{"compound": "FePdSnGeS4", "space_group": "Pc", "method": "r2SCAN+rVV10", "volume of the conventional unit cell [Å³]": 566.7, "number of atoms in the cell": 32}
{"compound": "Ag2SeO4", "space_group": "#70", "method": "DFT-r2SCAN", "volume of the conventional unit cell (56 atoms) [Å³]": 825.4}
{"compound": "Fe4Ni2AlGa", "space_group": "#115", "method": "DFT-r2SCAN", "volume of the conventional unit cell [Å³]": 93.25, "number of formula units Z": 1}
{"compound": "BSi2As", "space_group": "#122", "method": "SevenNet-0 (machine-learned potential)", "volume of the conventional unit cell [Å³]": 274.2, "number of formula units Z": 4, "volume per atom [Å³]": 17.14}
{"compound": "Ta5C3", "space_group": "#10", "method": "DFT-r2SCAN", "volume of the conventional unit cell (32 atoms) [Å³]": 421.1}
{"compound": "MgSnF6", "space_group": "#225", "method": "DFT (LDA)", "volume of the conventional unit cell [Å³]": 469.7, "number of formula units Z": 4}
{"compound": "AlIn3As4", "space_group": "P-43m", "method": "SevenNet-l3i5 (machine-learned potential)", "volume of the conventional unit cell [Å³]": 224.3, "number of atoms in the cell": 8}
{"compound": "Ca3Cu2Zn2P4", "space_group": "#164", "method": "HISS", "volume of the conventional unit cell [Å³]": 206.5, "number of formula units Z": 1, "volume per atom [Å³]": 18.78}
{"compound": "cubic antiperovskite La3AlN", "method": "DFT-r2SCAN", "volume of the conventional unit cell [Å³]": 132.4, "number of atoms in the cell": 5}
{"compound": "MnRh2", "space_group": "#62", "method": "DFT-r2SCAN", "volume of the conventional unit cell (12 atoms) [Å³]": 164.5}
{"compound": "BSnN2Cl", "space_group": "#119", "method": "DFT-r2SCAN", "volume of the conventional unit cell (Z = 2) [Å³]": 134.1}
{"compound": "CsCl-type ScAg", "method": "DFT-PBEsol", "volume of the conventional unit cell (2 atoms) [Å³]": 38.70}
{"compound": "ScTiN2", "space_group": "P4/mmm", "method": "DFT-r2SCAN", "volume of the conventional unit cell [Å³]": 41.32, "number of atoms in the cell": 4, "volume per atom [Å³]": 10.33}
{"compound": "Yb2Ni12P7", "space_group": "#174", "method": "PBE+U", "volume of the conventional unit cell [Å³]": 268.6, "number of atoms in the cell": 21, "volume per atom [Å³]": 12.79}
{"compound": "BaLa2O2", "space_group": "#139", "method": "MACE-MPA-0 (machine-learned potential)", "volume of the conventional unit cell (Z = 2) [Å³]": 335.6}
{"compound": "Na3Ba3Sb2As", "space_group": "#189", "method": "r2SCAN+rVV10", "volume of the conventional unit cell (Z = 1) [Å³]": 301.1, "volume per atom [Å³]": 33.45}